Computed values

Compound & Symmetry & Case & Theory & Remark & Result \\
\hline
MgCd$_4$Te$_5$ & I$\bar{4}$m2 & Mg vacancy defect & r²SCAN+rVV10 with HSE06 band edges & further charges may be stable & transition level above valence band (+2/0) 0.19 eV; transition level below conduction band (+2/0) 1.67 eV; transition level above valence band (-1/-2) 0.74 eV; transition level below conduction band (-1/-2) 1.12 eV \\
copper(II) oxysulfate & C2/m & - & r2SCAN meta-GGA & - & mean Bader charge (Cu) 1.27 e; mean Bader charge (S) 4.07 e; mean Bader charge (O) -1.32 e \\
LaPdSb & P6$_3$/mmc & (0001) facet, terminated by half a layer of La over PdSb & r²SCAN+rVV10 & - & surface energy 1.37 J/m² \\
KZrF$_5$ & P$\bar{1}$ & - & r²SCAN shifted to the HSE06 gap & - & refractive index at long wavelengths 1.53; electronic permittivity 2.34; refractive index at 589 nm 1.54; birefringence at long wavelengths 0.052; birefringence at 589 nm 0.054; Abbe number 83 \\
SrSc$_2$F$_8$ & C2/m & Sr antisite on the Sc site & HSE06 hybrid DFT & further charges may be stable & transition level above valence band (0/-1) 1.10 eV; transition level below conduction band (0/-1) 7.00 eV \\
Ta$_2$Rh$_2$GaSb & I$\bar{4}$2d & electron carriers & HSE06+SOC & - & Seebeck coefficient at 600 K (doping 1e+18 per cm³) -552 μV/K; Seebeck coefficient at 600 K (doping 1e+19 per cm³) -356 μV/K; Seebeck coefficient at 600 K (doping 1e+20 per cm³) -176 μV/K; Seebeck coefficient at 600 K (doping 1e+21 per cm³) -52 μV/K \\
Ra$_2$ZnSeO$_6$ & Fm$\bar{3}$m & using the Ra$_2$ZnTeO$_6$ cell parameters & PET-MAD-S 1.6 (machine-learned potential) & - & lowest optical phonon at the zone centre (negative if imaginary) -68.03 cm⁻¹ \\
Ca$_2$TaMoO$_6$ & P2$_1$/m & - & HSE06, on the structure from r²SCAN+U, of the electrons alone, at long wavelengths & - & birefringence 0.066; refractive index 2.235 \\
Cu$_6$InO$_8$Cl & Fm$\bar{3}$m & - & r2SCAN meta-GGA & - & electrons per atom (filled shells, Cu 3d) 9.2; band centre from the Fermi level (filled shells, Cu 3d) -3.02 eV; electrons per atom (filled shells, In 5s) 0.6; band centre from the Fermi level (filled shells, In 5s) -5.65 eV; electrons per atom (filled shells, In 5p) 0.7; band centre from the Fermi level (filled shells, In 5p) -4.63 eV \\
Ba$_2$Cu$_3$P$_4$ & Ibam & electron carriers & r²SCAN+SOC & The undoped crystal's own electrons and holes change the coefficient by 10 μV/K or more up to 10²¹ per cm³ at 300 K, up to 10²¹ at 600 K and up to 10²¹ at 900 K, and the second set's often at heavier doping and lower temperature too. Those values, of which some even have their sign reversed, hang on the overlap, and on giving electrons and holes the same relaxation time. r2SCAN can close a real gap. HSE06 gives these bands no gap & Seebeck coefficient at 300 K (doping 1e+18 per cm³) 1 μV/K; Seebeck coefficient at 300 K (doping 1e+19 per cm³) 1 μV/K; Seebeck coefficient at 300 K (doping 1e+20 per cm³) 2 μV/K; Seebeck coefficient at 300 K (doping 1e+21 per cm³) 9 μV/K \\
W(110) bonded to B$_2$O$_3$(01$\bar{1}$1) (trigonal boria structure) & - & - & r²SCAN+rVV10 & this method failed a lab check: a work of adhesion's change between two substrates & work of separation 0.750 J/m²; work of adhesion (at most twice the metal's surface energy) 0.750 J/m²; contact angle 144 degrees \\
Ag2CdSnSe2S2 & C2 & - & GW (G0W0 from r²SCAN) & - & quasiparticle weight at valence top 0.73; quasiparticle weight at conduction bottom 0.76 \\
MgZnSeS & P3m1 & electron carriers & HSE06+SOC & - & highest power factor over relaxation time (300 K) 1.8 ×10¹⁰ W/(m K² s); highest power factor over relaxation time (600 K) 4.8 ×10¹⁰ W/(m K² s); highest power factor over relaxation time (900 K) 8.6 ×10¹⁰ W/(m K² s) \\
Zn$_2$SiO$_5$ & Imm2 & - & r2SCAN meta-GGA & - & elastic constant (C11) 147 GPa; elastic constant (C12) 98.2 GPa; elastic constant (C13) 71.5 GPa; elastic constant (C22) 191 GPa; elastic constant (C23) 60.8 GPa; elastic constant (C33) 137 GPa \\
Ni$_3$O$_4$ & Cmmm & - & r²SCAN+U & - & elastic constant (C44) 88.0 GPa; elastic constant (C55) 87.7 GPa; elastic constant (C66) 91.4 GPa \\
silver zinc iodide & I$\bar{4}$ & - & HSE06 hybrid DFT & - & calculated band gap 3.16 eV \\
PdAgAu & C2 & - & r2SCAN meta-GGA & - & mean Bader basin volume (Pd) 16.0 Å³; mean Bader basin volume (Ag) 15.2 Å³; mean Bader basin volume (Au) 18.1 Å³ \\
InGaAlSb$_3$ & Imm2 & - & r²SCAN+rVV10 & - & hole mass (along b) 0.24 m_e; hole mass (along c) 0.35 m_e; hole mass (along a) 0.35 m_e \\
Mg$_{0.9375}$Hg$_{0.0625}$S/Hg$_{0.0625}$Zn$_{0.9375}$S$_{0.375}$Se$_{0.4375}$Te$_{0.1875}$ heterojunction, coherently strained to (001)-oriented Zn$_{0.375}$Cd$_{0.625}$S & - & - & HSE06+SOC & - & electron barrier from the first layer into the second -0.268 eV; hole barrier from the first layer into the second -1.56 eV; calculated first layer's gap 3.80 eV; calculated second layer's gap 1.97 eV \\
CsGeTaS$_5$ & P$\bar{1}$ & (001) in-plane biaxial strain of +3.6%, no out-of-plane cell relaxation & r2SCAN meta-GGA & doubtful & hole mass (harmonic mean over directions) 2.738 m_e \\
ReFe$_2$Ni & P4/mmm & at p = 2.5 GPa & WC & doubtful: it relaxed to a cell whose proportions differ from the given one's by over 8% & magnetic moment 0.33 μB per atom \\
KAg$_5$Te$_3$ & P4$_2$/mnm & - & r²SCAN+rVV10 & - & density 6.95 g/cm³; energy above competing phases 11 meV/atom; cohesive energy 3.01 eV/atom \\
TiS2 & - & sheet, +1% biaxial strain in its plane & SevenNet-l3i5 (machine-learned potential) & without LO-TO splitting & highest zone-center phonon 379 cm⁻¹ \\
Sc$_2$RhB$_6$ & Pbam & - & r2SCAN meta-GGA & - & field gradient Vzz (Rh) -3.66 ×10²¹ V/m²; field gradient's asymmetry (Rh) 0.32 \\